{"formula": "VIrP", "sg": "#62", "xc": "DFT-r2SCAN", "shear modulus [GPa]": 113, "Young's modulus [GPa]": 291, "Poisson ratio": 0.28, "density [g/cm³]": 11.2, "hydrostatic bulk modulus [GPa]": 221, "universal anisotropy index": 0.13}
{"formula": "Hf3NiAl3Ge2", "sg": "#189", "xc": "DFT-r2SCAN", "shear modulus [GPa]": 70.9, "Young's modulus [GPa]": 182, "Poisson ratio": 0.28, "density [g/cm³]": 9.21, "hydrostatic bulk modulus [GPa]": 138, "universal anisotropy index": 0.63}
{"formula": "ZrNb3C4", "sg": "Pm-3m", "xc": "DFT-r2SCAN", "shear modulus [GPa]": 207, "Young's modulus [GPa]": 502}
{"formula": "ordered Hg0.5Cd0.5O", "sg": "#12", "xc": "r2SCAN+rVV10", "shear modulus [GPa]": 23, "Young's modulus [GPa]": 62}
{"formula": "Cs3PO3S", "sg": "#11", "xc": "DFT-r2SCAN", "shear modulus [GPa]": 13.1, "Young's modulus [GPa]": 33.8, "Poisson ratio": 0.29, "density [g/cm³]": 4.26, "hydrostatic bulk modulus [GPa]": 25.4, "universal anisotropy index": 0.22}
{"formula": "triclinic CaSi2O5", "xc": "DFT-r2SCAN", "shear modulus [GPa]": 83.4, "Young's modulus [GPa]": 208, "Poisson ratio": 0.24, "density [g/cm³]": 3.55, "hydrostatic bulk modulus [GPa]": 119, "universal anisotropy index": 1.1, "measured": "CaSi2O5 (titanite A2/a, C2/c): bulk modulus 178.2 GPa (isothermal, A2/a phase stable above about 0.2 GPa, K' fixed at 4, high-pressure X-ray diffraction)"}
{"formula": "BaTb2S4", "sg": "Pnma", "xc": "r2SCAN+rVV10", "shear modulus [GPa]": 35.0, "Young's modulus [GPa]": 88.9, "Poisson ratio": 0.27, "density [g/cm³]": 5.40, "hydrostatic bulk modulus [GPa]": 64.3, "universal anisotropy index": 0.14, "measured": "density 5.32 g/cm³ (CaFe2O4 type, X-ray density)"}
{"formula": "CsNaCdS2", "sg": "#119", "xc": "r2SCAN+rVV10", "shear modulus [GPa]": 14.9, "Young's modulus [GPa]": 37.6, "Poisson ratio": 0.26, "density [g/cm³]": 4.05, "hydrostatic bulk modulus [GPa]": 26.0, "universal anisotropy index": 0.46}
{"formula": "LiBiTe2O8", "sg": "#15", "xc": "DFT-r2SCAN", "shear modulus [GPa]": 65, "Young's modulus [GPa]": 156}
{"formula": "Zr4Sb2AsP", "sg": "#164", "xc": "DFT-r2SCAN", "shear modulus [GPa]": 66.9, "Young's modulus [GPa]": 168, "Poisson ratio": 0.26, "density [g/cm³]": 6.79, "hydrostatic bulk modulus [GPa]": 116, "universal anisotropy index": 0.90}
{"formula": "SrAuIn2Ge", "sg": "#107", "xc": "DFT-r2SCAN", "shear modulus [GPa]": 25.0, "Young's modulus [GPa]": 65.8, "Poisson ratio": 0.32, "density [g/cm³]": 7.90, "hydrostatic bulk modulus [GPa]": 59.8, "universal anisotropy index": 0.43}
{"formula": "Sc3Cu2Si4", "sg": "#12", "xc": "DFT-r2SCAN", "shear modulus [GPa]": 70.1, "Young's modulus [GPa]": 175, "Poisson ratio": 0.25, "density [g/cm³]": 4.35, "hydrostatic bulk modulus [GPa]": 113, "universal anisotropy index": 0.78}